{"formula": "Na-Sr-Hg-Bi compound NaSrHgBi", "sg": "No. 131", "xc": "AMSET without the carriers' screening of phonons (r²SCAN's bands fitted to HSE06's, with spin-orbit coupling)", "Fröhlich scattering rate for holes in the pristine material at 300 K [per ps]": 22.0}